compound; space group; functional; real part of the dielectric function at 633 nm; imaginary dielectric function ε2(633 nm)
BaPt2In2; I4/mmm; r²SCAN; -5.8; 8.6
La3Ni2; R-3c; r²SCAN; -3.4; 20